non-crystalline Ti0.3333O0.6667, Mg_{Ti} defect, mean over sites by HSE06 hybrid DFT (remark: this method missed its lab check; a learned potential made the glass) => E_vert(-1→-2) referenced to the valence band maximum 3.17 eV, E_c − E_vert(-1→-2) 1.08 eV
amorphous ZrO2, Re on Zr's site, mean over sites by HSE06 hybrid DFT (remark: this method missed its lab check; a learned potential made the glass) => E_vert(0→-1) referenced to the valence band maximum 5.16 eV, E_c − E_vert(0→-1) 0.10 eV, E_vert(-1→0) referenced to the valence band maximum 2.73 eV, E_c − E_vert(-1→0) 2.47 eV